Computed values

r²SCAN gives SrLa₂C₆ (P2₁/c) (temperature: 300) a max. principal κ_L (300 K, BTE, r2SCAN) of 3.67 W/m-K, a r2SCAN-BTE orientationally averaged lattice thermal conductivity at 300 K in the isotopically pure limit of 3.21 W/m-K, a Γ_4ph/Γ_total of heat-carrying phonons at 300 K (r2SCAN, BTE) of 17.2 %, a κ-weighted median phonon MFP (r2SCAN, BTE, 300 K) of 27.2 nm, a BTE-calculated LTC along the a axis at 300 K using r2SCAN of 3.66 W/m-K and a κ_lat,b (300 K, BTE, r2SCAN) of 2.50 W/m-K.
r²SCAN gives Sc₅MgPt₄ (P4/mmm) a L* of 76, a color coordinate a* of 2, a colour coordinate b* of 19 and a CIE 1976 a,b chroma of 19.
rSCAN gives RbIBr₂ (rubidium dibromoiodide) (P6₃/mmc) a computed band-gap energy of 2.20 eV.
r²SCAN predicts that Sc₃ZrNi₄ (R3̄m) has a worst-axis resistivity scaling figure of merit ρ_0 × λ of 10.7 ×10⁻¹⁶ Ω m².
r2SCAN+D3(BJ) gives Hf₂GeN₄ (I4̄2d) an enthalpy of formation of -1.25 eV per atom.
r²SCAN gives BaPdCuSi₂ (I4̄m2) an elastic shear modulus of 30.1 GPa, an elastic modulus (E) of 78.5 GPa, a Poisson's coefficient ν of 0.30, a mass density of 6.19 g/cc, a bulk modulus B of 54.4 GPa and a universal anisotropic index of 4.3.
r2SCAN+rVV10 predicts that Cs2MnPu2Se6 (C2/m) has a site-resolved magnetic moment (Mn) of 4.30 μ_B and a site-resolved magnetic moment (Pu) of 4.34 μ_B.
r2SCAN+rVV10 predicts that the Nb(110)/Y₂SiO₅(201̄) interface has a shortest film–substrate distance of 2.05 Å and an interface dipole Δ of 1.80 eV.
r2SCAN with hybrid band edges predicts that the La₀.₈Ti₀.₂O₁.₃₇N₀.₁₅/4H-SiC heterojunction (remark: a learned potential made the glass) has a valence-band offset ΔE_v (barrier for holes from the semiconductor into the insulator) of 1.188 eV.
r2SCAN+rVV10 gives a disordered solid solution of CuGaS₁.₅Te₀.₅ (I4̄2d) an atomic volume of 20.3 Å^3/atom.
r²SCAN gives CrAgAu₆ (P4/mmm) an average interband ε₂ between 800 and 2500 nm of 53.
r²SCAN gives DyNiC₂ (Amm2) an imaginary part of the interband dielectric function at 0.5 eV of 3.9, an imaginary part of the interband dielectric function at 0.75 eV of 4.8, an imaginary part of the interband dielectric function at 1 eV of 5.4, an imaginary part of the interband dielectric function at 1.25 eV of 6.6, an imaginary part of the interband dielectric function at 1.5 eV of 10 and an imaginary part of the interband dielectric function at 2 eV of 17.
HSE06 with r2SCAN's spin-orbit shift predicts that In2Se3-up on BiI3 has a computed energy gap of the bottom layer of 2.164 eV and a computed energy gap of the top layer of 1.504 eV.
r²SCAN gives the (0 1 0) face of Mn₃B (Cmcm) (top layer Mn, then 2 Mn) a local magnetic moment of the topmost Mn atoms of 3.52 μ_B.
r²SCAN predicts that Zr₂Ni₉Ga (P4/mmm) has a Zr 4d orbital occupancy per atom of 3.3, an occupied Zr 4d band center relative to the Fermi level of -3.12 eV, a Ni 3d orbital occupancy per atom of 8.9, an occupied Ni 3d band center relative to the Fermi level of -1.96 eV, a Ga 4s orbital occupancy per atom of 1.3 and an occupied Ga 4s band center relative to the Fermi level of -7.46 eV.
DFT-LDA predicts that Zr₂PdMn₃Al₂ (P3m1) (in the ferromagnetic phase) (remark: doubtful: it includes the strain energy of another functional's geometry) has an enthalpy of formation of -0.05 eV per atom.
HSE predicts that Mn_Mg in Mg₂Al₂Se₅ (P3̄m1) has a (0/+1) thermodynamic transition level above the valence band edge of 0.26 eV and a (0/+1) thermodynamic transition level below the conduction band edge of 1.87 eV.
r²SCAN predicts that Pt2CuLi (Pmmm) (on the lattice of Pt2CuZn) has a N(E) within ~0.2 eV of E_F of 0.654 states/eV per atom, a mean Fermi speed of 4.346 10⁵ m/s, a direction-averaged Drude plasma frequency of 6.249 eV and a mean ρ_0 × λ over crystal directions of 8.711 10⁻¹⁶ Ω m².
r2SCAN + SOC predicts that holes in Ag6TaVS8 (P-4m2) (remark: The undoped crystal's own electrons and holes change the coefficient by 10 μV/K or more up to 10¹⁸ per cm³ at 900 K, and the second set's often at heavier doping and lower temperature too. Those values hang on the gap, and on giving electrons and holes the same relaxation time. r2SCAN usually makes a gap too narrow. HSE06 gives these bands a gap of 1.84 eV) has an absolute Seebeck coefficient S(T = 600 K) at doping level N = 1e+18 cm⁻³ of 679 μV K⁻¹, an absolute Seebeck coefficient S(T = 600 K) at doping level N = 1e+19 cm⁻³ of 482 μV K⁻¹, an absolute Seebeck coefficient S(T = 600 K) at doping level N = 1e+20 cm⁻³ of 291 μV K⁻¹ and an absolute Seebeck coefficient S(T = 600 K) at doping level N = 1e+21 cm⁻³ of 120 μV K⁻¹.
GGA-PBEsol gives W_V in CaV₂O₆ (calcium metavanadate) (C2/m) (sublattice concentration 1/6) a cell length a of 10.46 Å, a unit cell dimension b of 3.664 Å, a length of lattice vector c of 7.172 Å, a ⟨d_NN⟩ (dopant site, 5-fold coordination) of 1.861 Å and a relative change in volume per atom of -0.643 %.
HSE predicts that (NH₃OH)C₃H₂O₂N₉ (P1) has a computed smallest direct gap of 2.43 eV and a computed E_g (with SOC) of 2.11 eV.
r²SCAN predicts that CuInSeS (Cc) has an average Bader volume of Cu of 14.9 Å3, an average Bader volume of In of 20.0 Å3, an average Bader volume of Se of 30.2 Å3 and an average Bader volume of S of 26.2 Å3.
r2SCAN+rVV10 predicts that HfBi2 (I4/mmm) has a net spin moment of 0.00 μB per atom.
r²SCAN gives La2PdSi (Amm2) a L* of 75, a color coordinate a* of 1, a colour coordinate b* of 5 and a CIE 1976 a,b chroma of 5.
SG4 gives the (1 1 0) face of Mg₂La₃Ag (P4/mmm) (11.0 Å thick film) a N(E) within ~0.2 eV of E_F of 1.139 states/eV per atom.
r²SCAN gives Pd₂Cu₃Zn₃ (Pmmm) (remark: metallic, and in good metals electrons carry most of the heat) a B/G of 2.95, a speed of longitudinal sound waves of 4.81 km s⁻¹, a v_t of 2.33 km s⁻¹, an average sound velocity of 2.61 km s⁻¹, a θ_D of 331 K and a minimum phonon thermal conductivity of 0.95 W/m-K.
r2SCAN+rVV10 gives Na₂AuTeI₆ (P1) a ΔE to next VB (same spin) of 0.11 eV.
r²SCAN gives FrHS2O6F2 (C2/c) an electron effective mass along b of 0.51 m_e, an effective electron mass at 8° to the [101̄] direction of 0.54 m_e and an effective electron mass at 18° to the [101] direction of 0.55 m_e.
r2SCAN with HSE06 band edges gives Hᵢ in In₂MoO₆ (P4₂/mnm) (at the defect's most favorable μ limit) (remark: further charges may be stable; Its formation energy is below zero at every Fermi level, so either the crystal takes up this defect in bulk, or a competing phase that would limit it isn't listed) an E_form (E_F at midgap) of -1.32 eV.
r²SCAN predicts that CaFe₂Al₂C (P4/mmm) has an atomic volume of 14.5 Å^3/atom.
r²SCAN predicts that Ba6Ag2In (Immm) has a single-crystal elastic constant C44 of 9.6 GPa, a single-crystal elastic constant C55 of 8.1 GPa and a single-crystal elastic constant C66 of 8.8 GPa.
r²SCAN predicts that Mg4NiAu3 (P4/mmm) has an ε_1 at 633 nm of -22 and an imaginary part of the dielectric constant at a wavelength of 633 nm of 19.